Calculated properties

crystal & symmetry & theory & DFT-RPBE adsorption energy E$_{ad}$ of molecularly adsorbed N$_2$ [eV] \\
\hline
AuBa$_6$Pt(10$\bar{1}$0) & P$\bar{3}$1c, No. 163 & RPBE & -1.13 \\